Calculated properties

Mg2SeSO2 (R3m, rhombohedral) by SevenNet-l3i5 (machine-learned potential) -> unit cell volume (hexagonal axes) 280.3 Å³, number of formula units Z 3
orthorhombic ruthenium ditelluride by PBE+rVV10L -> cell volume 138.8 Å³, number of formula units Z 2